Q: What does AMSET without the carriers' screening of phonons (r²SCAN's bands fitted to HSE06's, with spin-orbit coupling) give for BaIn4Se7 [Pmn21]?
A: The μh (AMSET, 900 K) is 1 cm²/(V s), the AMSET power factor S²σ at optimal hole doping at 900 K is 1.6 μW/(cm K²), the AMSET thermopower at 900 K for 10¹⁹ cm⁻³ hole doping is 492 μV/K, the figure of merit zT at 900 K and optimal hole doping, using an assumed value of κl is 0.13, the AMSET hole mobility along the second-best axis at 900 K is 0.0 cm²/(V s) and the polar optical phonon scattering rate of holes in the pure crystal at 900 K is 1007.2 per ps.